According to r²SCAN, orthorhombic Sc$_{3}$Zn$_{2}$Sn [Cmmm] has a Sc 3d electron count per atom (filled states) of 2.1, an occupied Sc 3d band center relative to the Fermi level of -1.71 eV, a Zn 3d electron count per atom (filled states) of 9.9, an occupied Zn 3d band center relative to the Fermi level of -7.37 eV, a Sn 5s electron count per atom (filled states) of 1.4 and an occupied Sn 5s band center relative to the Fermi level of -8.10 eV.

According to r2SCAN+U, Ni$_{2}$SiO$_{4}$ olivine (at 300 kelvin) has a median mean free path of heat-carrying phonons of 60 nm, a median phonon group velocity (heat-carrying modes) of 3.9 km s⁻¹ and a median phonon scattering time for heat-carrying modes of 14 ps.